Calculated properties

formula	space group	system	theory	remark	result
Be2SnGeP4	I-4	carbon dopant on a phosphorus site	DD-RSH-CAM	-	(0/−1) level relative to the valence band maximum 0.04 eV; (0/−1) level's depth below the conduction band minimum 1.65 eV
KLaTe2	R-3m	native potassium interstitial	r2SCAN+rVV10 with HSE06 band edges	-	(+1/0) level relative to the valence band maximum 2.14 eV; (+1/0) level's depth below the conduction band minimum 0.06 eV
SrZr6O2F22	P63mc	chlorine dopant on an oxygen site, Wyckoff position 2b at (1/3, 2/3, 0.35)	r2SCAN with HSE06 band edges	The perfect crystal gains by a distortion that a defect or a carrier set off in another calculation, so it is probably unstable at 0 K, and these numbers are for the undistorted form	(+1/0) level relative to the valence band maximum 5.49 eV; (+1/0) level's depth below the conduction band minimum 1.29 eV
magnesium oxide	Fm-3m	cobalt interstitial defect	hybrid DFT (HSE06)	-	(+3/+2) level relative to the valence band maximum 0.32 eV; (+3/+2) level's depth below the conduction band minimum 6.22 eV; (+2/+1) level relative to the valence band maximum 2.68 eV; (+2/+1) level's depth below the conduction band minimum 3.86 eV; (+1/0) level relative to the valence band maximum 4.96 eV; (+1/0) level's depth below the conduction band minimum 1.58 eV
Cs2ZrF6	P-3m1	Cr on Zr's site	r2SCAN with HSE06 band edges	-	(+1/0) level relative to the valence band maximum 2.51 eV; (+1/0) level's depth below the conduction band minimum 6.71 eV; (0/−1) level relative to the valence band maximum 4.80 eV; (0/−1) level's depth below the conduction band minimum 4.41 eV
Ag2In2Te3S	C2	interstitial H	r2SCAN+rVV10 with HSE06 band edges	further charges may be stable	(+1/−1) level relative to the valence band maximum 0.97 eV; (+1/−1) level's depth below the conduction band minimum 0.10 eV
Sr2VN3	C2/c	sulfur dopant on a nitrogen site, on the 8f position with (x, y, z) = (0.22, 0.34, 0.37)	r2SCAN with HSE06 band edges	further charges may be stable	(+1/0) level relative to the valence band maximum 2.03 eV; (+1/0) level's depth below the conduction band minimum 0.50 eV
barium tungstate-II	-	promethium dopant on a barium site, 4e (0.5, 0.56, 0.85)	r2SCAN with HSE06 band edges	further charges may be stable; 4f levels left out	(+1/0) level relative to the valence band maximum 4.09 eV; (+1/0) level's depth below the conduction band minimum 1.04 eV